First-principles data

1. Fe3Sb4O6F6 (space group I-43m): r²SCAN (remark: another spin order may be lower) net moment 12.06 μB/formula unit
2. AlSb3O6 (space group Cmc21): r²SCAN net moment 0.00 μB/formula unit
3. Fe3GaGe2 (space group P6/mmm): r²SCAN net moment 0.00 μB/formula unit
4. ReCsF6 (space group R-3): optB86b-vdW net moment 2.0 μB/formula unit